LaAl<sub>3</sub>(BO<sub>3</sub>)<sub>4</sub> [R32, #155] / r2SCAN meta-GGA / largest Pockels coefficient: 1.14 pm/V / largest n3r: 6.67 pm/V / largest n3r over the permittivity along the field: 0.66 pm/V
Au3NbTe2Se2 [Cmm2] / r²SCAN and r²SCAN+rVV10 / largest Pockels coefficient: 2.46 pm/V / largest n3r: 67.2 pm/V / largest n3r over the permittivity along the field: 6.73 pm/V
Cd<sub>2</sub>P<sub>3</sub>I [C2/c, #15] / r2SCAN meta-GGA / largest Pockels coefficient: 0.00 pm/V / largest n3r: 0.00 pm/V / largest n3r over the permittivity along the field: 0.00 pm/V
Sr<sub>2</sub>BiVO<sub>6</sub> [Cmc2<sub>1</sub>, #36] / r2SCAN meta-GGA / largest Pockels coefficient: 2.10 pm/V / largest n3r: 13.4 pm/V / largest n3r over the permittivity along the field: 0.88 pm/V
bismuth zinc oxyborate [Pba2, #32] / r2SCAN meta-GGA / largest Pockels coefficient: 1.75 pm/V / largest n3r: 15.7 pm/V / largest n3r over the permittivity along the field: 0.96 pm/V
Bi<sub>2</sub>ScInO<sub>6</sub> [R3, #146] / r2SCAN meta-GGA / largest Pockels coefficient: 16.1 pm/V / largest n3r: 199 pm/V / largest n3r over the permittivity along the field: 6.67 pm/V
ZrTiSnO<sub>6</sub> [P4<sub>2</sub>nm, #102] / r2SCAN meta-GGA / largest Pockels coefficient: 3.54 pm/V / largest n3r: 42.8 pm/V / largest n3r over the permittivity along the field: 1.24 pm/V
cubic sodium chlorate / r2SCAN meta-GGA / largest Pockels coefficient: 0.24 pm/V / largest n3r: 0.86 pm/V / largest n3r over the permittivity along the field: 0.17 pm/V / refractive index: 1.525; vs observed: refractive index = 1.513 (at 656.3 nm, 298 K)
Ga2Te2S [Imm2] / r²SCAN and r²SCAN+rVV10 / largest Pockels coefficient: 6.28 pm/V / largest n3r: 138 pm/V / largest n3r over the permittivity along the field: 11.7 pm/V
silicon(IV) oxide [Cmc2<sub>1</sub>, #36] / r2SCAN meta-GGA / largest Pockels coefficient: 0.09 pm/V / largest n3r: 0.26 pm/V / largest n3r over the permittivity along the field: 0.08 pm/V